Computed values

| compound | space group | method | Debye characteristic temperature from elastic data [K] |
|---|---|---|---|
| tetragonal GeP | I4mm | DFT (r2SCAN) | 439.4 |
| ZnNiY₂ | #123 | WC | 290.9 |
| Be₂Mg₂SSe₃ | #156 | DFT (PBEsol) | 305.4 |
| CuNiP | F-43m | DFT (PBEsol) | 432.7 |